Computed values

## RbNa2PO4 (Pna21)
r2SCAN, of the electrons alone, at long wavelengths results
birefringence Δn: 0.011
RI: 1.536

## KHI2 (P21/c, No. 14)
r2SCANh, of the electrons alone, at long wavelengths results
birefringence Δn: 0.282
RI: 1.707

## thortveitite-type manganese(II) pyrovanadate
HSE06, on the structure from r2SCAN+U, of the electrons alone, at long wavelengths results
birefringence Δn: 0.062
RI: 2.228

## La2PbTe4 (I-42d, No. 122)
HSE06, of the electrons alone, at long wavelengths results
birefringence Δn: 0.096
RI: 3.461